Computed values

PET-OMAD-S (machine-learned potential) predicts that TiNbC2 (P4/mmm) has a mean linear thermal expansivity at room temperature of 7.105 ppm/°C, an average Grüneisen parameter at room temperature of 1.920, a constant-pressure heat capacity (Cp) at room temperature of 72.80 J/(mol K) and an entropy at 298.15 K of 61.20 J/(mol K).